DFT results

compound	symmetry	method	result
hexagonal MoNiCu	#187	SevenNet-0 (machine-learned potential)	volume of the unit cell 38.45 Å³; number of atoms in the cell 3
tetragonal Sr2CaAl	#99	vdW-DF-C09	unit cell volume 146.9 Å³; number of formula units Z 1
BaMg2As2O8	R-3	SevenNet-0 (machine-learned potential)	cell volume V (hexagonal axes, Z = 3) 538.6 Å³; volume per atom 13.81 Å³
CdZn3Te4	P-43m	DFT (LDA)	cell volume 226.6 Å³; number of formula units Z 1
tetragonal lutetium niobate (LuNbO4)	#115	DFT (PBE)	unit-cell volume 68.87 Å³; number of formula units Z 1
orthorhombic Ti5Ru6	#71	DFT (r2SCAN)	unit cell volume (22 atoms) 331.8 Å³
tetragonal BaSn2Bi	#123	r2SCAN+rVV10	volume of the unit cell (Z = 1) 125.4 Å³
Sr2OTe	Cmcm	DFT (r2SCAN)	cell volume V (Z = 4) 456.3 Å³